r²SCAN+rVV10 run on Li2SeO3 [P-1] finished: effective mass mn* for electrons 24° away from [1−11] = 0.69 m_e, effective mass mn* for electrons 12° away from [110] = 1.7 m_e, effective mass mn* for electrons 7° away from [1−1−1] = 3.0 m_e